First-principles data

PET-OMAD-S (machine-learned potential) run on AgBS2 [#160] finished: volume of the conventional unit cell (hexagonal axes) = 190.1 Å³, number of atoms in the cell = 12
rev-vdW-DF2 run on MgSnO2 [#129] finished: volume of the conventional unit cell (Z = 2) = 118.9 Å³
PBEsol run on Y3GaAl3N7 [#8] finished: cell volume (28 atoms) = 374.7 Å³, volume per atom = 13.38 Å³
r2SCAN+rVV10 run on AlB [#160] finished: cell volume (hexagonal axes) = 132.8 Å³, number of atoms in the cell = 12
r2SCAN+rVV10 run on C8H22Al2F2N2O8P2 [#2] finished: volume of the conventional unit cell = 420.9 Å³, number of atoms in the cell = 46
r2SCAN+rVV10 run on RbKTe2 [Pmc21] finished: unit-cell volume = 293.7 Å³, number of formula units Z = 2
r2SCAN run on MgFeAg2 [#129] finished: unit-cell volume (16 atoms) = 260.8 Å³
r2SCAN+rVV10 run on Ba2Lu2S5 [Cmcm] finished: volume of the unit cell = 947.9 Å³, number of formula units Z = 4, volume per atom = 26.33 Å³
rev-vdW-DF2 run on Bi4P4Se8TeS3 [#6] finished: cell volume (20 atoms) = 512.2 Å³
LDA run on PtS2 [#186] finished: unit-cell volume (Z = 2) = 109.0 Å³
r2SCAN run on Sc2TeSe2 [#71] finished: volume of the unit cell = 270.4 Å³, number of formula units Z = 2
PBEsol run on GdNiSi [#129] finished: unit cell volume (6 atoms) = 104.8 Å³
r2SCAN run on GdAg24AlRh6F48 [#1] finished: cell volume V = 1102 Å³, number of atoms in the cell = 80
HSE06 run on WNi2Pt2 [#12] finished: volume of the unit cell = 132.7 Å³, number of atoms in the cell = 10
PBE run on BaNi2AsSb [#107] finished: unit cell volume = 216.4 Å³, number of formula units Z = 2, volume per atom = 21.64 Å³
LDA+SOC run on MgHgS2 [#156] finished: unit cell volume = 184.6 Å³, number of formula units Z = 2, volume per atom = 23.08 Å³
PET-OMAD-S (machine-learned potential) run on HfTa3Si4 [Pmmn] finished: conventional cell volume (Z = 2) = 254.3 Å³
r2SCAN+rVV10 run on RbTl4Cl5 [#83] finished: volume of the unit cell = 277.1 Å³, number of atoms in the cell = 10, volume per atom = 27.71 Å³
PBE run on Pb3Se2Te [#12] finished: unit cell volume (24 atoms) = 759.2 Å³, volume per atom = 31.64 Å³
PBEsol run on TaTiRu2 [#123] finished: volume of the unit cell = 59.36 Å³, number of formula units Z = 1
HSE06+D3(BJ) run on Tl2Ga2S3Te [#156] finished: volume of the unit cell = 204.7 Å³, number of formula units Z = 1
r2SCAN run on NaAgIn2O4 [#194] finished: unit cell volume (16 atoms) = 216.6 Å³
PBEsol run on MoN [F-43m] finished: volume of the conventional unit cell = 97.64 Å³, number of formula units Z = 4
r2SCAN run on Ti5S4 [#87] finished: volume of the unit cell (Z = 2) = 296.1 Å³
HSE06 run on Zn3In2O6 [#160] finished: conventional cell volume (hexagonal axes, Z = 3) = 421.3 Å³
r2SCAN run on NaGaO2 [R-3m] finished: unit cell volume (hexagonal axes, Z = 3) = 122.4 Å³
PBE run on BaMn8P4 [#12] finished: unit cell volume = 379.9 Å³, number of atoms in the cell = 26
PBEsol run on Sc2InAl3N6 [#157] finished: cell volume V = 149.9 Å³, number of atoms in the cell = 12, volume per atom = 12.49 Å³
MACE-MPA-0 (machine-learned potential) run on VMoO5 [#85] (remark: doubtful) finished: unit cell volume = 211.4 Å³, number of atoms in the cell = 14
PBEsol run on ZrS2 [#225] finished: unit cell volume = 237.1 Å³, number of formula units Z = 4, volume per atom = 19.76 Å³
SOGGA run on YCoNiAs2 [#129] finished: volume of the conventional unit cell = 151.3 Å³, number of atoms in the cell = 10, volume per atom = 15.13 Å³
PBE+U run on MgFeZn8O10 [#1] finished: conventional cell volume (Z = 1) = 249.6 Å³